First-principles data

## TiVIr6 [P4/mmm]
r2SCAN results
abs. cross section per particle volume (small sphere in water, 400–700 nm): 6.0 μm²/μm³
abs. cross section per particle volume (small sphere in water, 700–1350 nm): 2.6 μm²/μm³

## ZrSnSe4 [Imm2]
r2SCAN+rVV10 results
shear elastic modulus: 15 GPa
elastic modulus (E): 38 GPa

## RuCu2Pt2Pd4 [Imm2]
mBEEF results
N(E) within ~0.2 eV of EF: 0.759 states/eV per atom
spin polarization near the Fermi level: 6.16 %
max. atomic spin moment ms: 1.993 Bohr magnetons

## InGeS₃ [P-31m]
DD-r2SCANH with spin-orbit coupling results
calculated energy band gap: 2.27 eV

## HgCaLi₂Cl₆ [R3]
r2SCAN shifted to the HSE06 gap results
photon energy at which the direct absorption coefficient reaches 1 μm⁻¹: 4.33 eV
calculated absorption onset energy minus bandgap: 0.17 eV
photon energy at which the direct absorption coefficient reaches 10 μm⁻¹: 4.63 eV
direct absorption coefficient at 589 nm: 0.00 per μm
ideal PCE at 0.5 μm absorber thickness (direct transitions only): 0.0 %

## Bi₂Y₂O₇ [P2₁]
r2SCAN results
formation energy per atom: -2.32 eV per atom

## zinc-blende InP [F-43m], Ba on In's site
r2SCAN+rVV10 with HSE06 band edges results
0–0 transition energy for hole capture starting from charge state -1: 0.80 eV
average phonon energy ⟨ħω⟩ for hole trapping at a defect of charge -1: 17 meV

## Ba2MnScSe5 [Cmc21]
HSE06 results
calculated energy band gap: 0.00 eV

## Ag₃Ba₆N [P2₁/c]
r2SCAN results
μ_0M_s: 0.012 T
spin polarization at the Fermi level: -1 %

## Ga₄Ir₅Ni [P4/mmm]
r2SCAN results
N(EF): 0.33 per eV per atom

## NiRhAs [P4/nmm], electrons
HSE06 + spin-orbit coupling results
peak relaxation-time-normalized power factor at 300 K: 0.71 ×10¹⁰ W/(m K² s)
peak relaxation-time-normalized power factor at 600 K: 2.9 ×10¹⁰ W/(m K² s)
peak relaxation-time-normalized power factor at 900 K: 5.9 ×10¹⁰ W/(m K² s)

## CrCaKO₄F [Pna2₁]
r2SCAN results
volume: 18.4 Å3/atom

## GaRbBr₆ [P1]
HSEsol results
remark: doubtful
direction-averaged hole mass mh (harmonic mean): 2.609 m0

## C₁₂H₂₄MgO₂ [P-1]
r2SCAN+rVV10 shifted to the HSE06 gap results
refractive index n (λ → ∞): 1.62
high-frequency dielectric constant: 2.64
589 nm refractive index: 1.64
zero-frequency electronic birefringence Δn(0): 0.037
birefringence at 589 nm: 0.041
Abbe number: 48

## Cu₂ZrAs₂ [P-3m1]
r2SCAN results
⟨ε2^inter⟩ (800–2500 nm): 23

## SrBa₂S₃ [Immm]
r2SCAN+rVV10 results
K/μ: 1.68
speed of sound (longitudinal): 4.60 km s⁻¹
transverse sound velocity: 2.65 km s⁻¹
Debye sound velocity vD: 2.94 km s⁻¹
TD: 279 K
κ_min: 0.56 W/(m K)

## PbSnCl₂I₂ [P-1]
r2SCAN+rVV10 results
effective mass of electrons: 0.44 m0

## Ca3Pt2Al3 [Cmcm]
r2SCAN results
net spin moment: 0.00 μB per atom

## Zn₁₁Hf₃(010) surface [Immm]
BEEF-vdW, on RPBE's structures results
ΔE_ads of H* (DFT, BEEF-vdW): -0.57 eV
ΔE_ads of N* (DFT, BEEF-vdW): -1.68 eV
E_ads(H) − E_ads(N) (BEEF-vdW): 1.11 eV

## PtSrSi(100) surface [P2₁3], top layer Si, then Sr
r2SCAN results
shift of the outer Si atoms toward the vacuum, relative to the slab midplane: -0.06 Å

## amorphous Si68Mg32 oxynitride with 48% N
r2SCAN with HSE06's shift results
remark: a learned potential made the glass
calculated optical gap E_opt from Tauc extrapolation: 5.084 eV
n (λ = 633 nm): 1.812

## Ti5TaNb6 [Cmmm]
r2SCAN results
formation energy per atom: 0.07 eV per atom

## ScRbGeS₃ [P2₁/m]
r2SCAN+rVV10 shifted to the HSE06 gap results
calculated absorption onset energy minus bandgap: 0.09 eV
photon energy at which the direct absorption coefficient reaches 10 μm⁻¹: 2.59 eV
direct absorption coefficient at 589 nm: 4.2 per μm
ideal PCE at 0.5 μm absorber thickness (direct transitions only): 24.0 %

## Sb₃Te₂ [P-3m1], wavelength: 633, thickness: 10
r2SCAN+rVV10 results
power reflection coefficient at 633 nm: 72 %
LSPR quality factor −ε′/ε″ (λ = 633 nm): 0.26
L*: 88
colour coordinate a*: 1
b* (yellowness/blueness): -3
CIELAB chroma C*ab: 3